Simulation summary

r2SCAN meta-GGA run on titanium tin oxide Ti4SnO10 in #2 finished: mean atomic volume = 11 Å³/atom